1. Fe3CoMn3 in Cm: r2SCAN (remark: doubtful) unit cell volume (14 atoms) 141.8 Å³, volume per atom 10.13 Å³
2. TiCoSi in P-62m: PBE volume of the unit cell (9 atoms) 116.7 Å³, volume per atom 12.97 Å³
3. TiNi3Al5 in Imm2: SevenNet-l3i5 (machine-learned potential) volume of the conventional unit cell (18 atoms) 278.8 Å³
4. InGaAlAs3 in P3m1: GFN1-xTB (tight binding) unit cell volume 143.1 Å³, number of atoms in the cell 6, volume per atom 23.85 Å³
5. TiRh2Al in P4/mmm: HSE06 unit cell volume 55.90 Å³, number of formula units Z 1, volume per atom 13.98 Å³
6. BAlN2 in P3m1: PET-OMat-S (machine-learned potential) conventional cell volume 133.4 Å³, number of atoms in the cell 16
7. CsK2Au3Bi2 in R-3m: optPBE-vdW volume of the conventional unit cell (hexagonal axes, 24 atoms) 817.8 Å³, volume per atom 34.08 Å³
8. YLuSi2 in Pm: HSE06 unit-cell volume (4 atoms) 83.32 Å³
9. HgPuCl6 in C2/m: r²SCAN+rVV10 volume of the unit cell 445.1 Å³, number of formula units Z 2
10. Cd2Hg2SeS3 in C2: Stillinger-Weber (force field) cell volume V 410.8 Å³, number of formula units Z 2
11. RuNiGeSi in P21: SevenNet-0 (machine-learned potential) volume of the conventional unit cell 103.7 Å³, number of atoms in the cell 8, volume per atom 12.96 Å³
12. Cd2Sn2AsSb3 in C2: PET-OMAD-S (machine-learned potential) volume of the unit cell 520.5 Å³, number of formula units Z 2
13. 1T-CoTe2: r²SCAN+rVV10 unit cell volume 67.41 Å³, number of atoms in the cell 3, volume per atom 22.47 Å³
14. GeHfO4 in Cmmm: PET-OMAD-S+D3(BJ) (machine-learned potential) unit cell volume (Z = 2) 129.4 Å³
15. Cd2ZnSb2 in P3m1: PBEsol volume of the unit cell (Z = 1) 124.7 Å³
16. MgHg2ZnSe4 in I-4: r2SCAN cell volume 429.4 Å³, number of atoms in the cell 16
17. BeSnSb2 in I-42d: r²SCAN+rVV10 cell volume (Z = 4) 445.0 Å³
18. ordered In0.75Ga0.25P in Cm: r2SCAN unit cell volume 388.9 Å³, number of atoms in the cell 16
19. ScCuSiH in P-6m2: PBEsol unit cell volume 48.04 Å³, number of atoms in the cell 4
20. ordered Hf0.5Zr0.5Se2 in P21/c: PBEsol unit cell volume 292.9 Å³, number of atoms in the cell 12
21. InTaO in P1: r2SCAN cell volume 1244 Å³, number of formula units Z 24
22. Cu3AsSe4 in I-42m: OFR2 volume of the conventional unit cell (Z = 2) 337.4 Å³, volume per atom 21.09 Å³
23. SrCa in Pm-3m: PET-OMAD-S (machine-learned potential) conventional cell volume 90.94 Å³, number of formula units Z 1
24. Sc2CuC2 in I4/mmm: r2SCAN unit-cell volume 132.8 Å³, number of atoms in the cell 10